DFT results

When ordered BeZnTe1.5Se0.5 [Pm, No. 6] is calculated with r2SCAN, the average distance between Te and its 4 nearest neighbours is 2.533 angstrom and the average distance between Se and its 4 nearest neighbours is 2.417 angstrom.